HSEsol run on Cs2SrPbI6 (P4/mmm) finished: calculated direct gap Eg^dir = 2.34 eV, D_calc = 4.37 g cm⁻³
GGA-PBEsol run on In3GaN4 (R3m, rhombohedral), (11-20) surface plane, thickness t = 8.6 Å finished: calculated band gap = 0.47 eV
r²SCAN run on LaAgO2 (P63/mmc, hexagonal), (11-20) surface plane, thickness t = 3.8 Å finished: VBM depth below vacuum = 4.87 eV
GGA-PBE run on Cd2ZnSeTe2 (I-4m2) finished: ΔHf = -0.51 eV atom⁻¹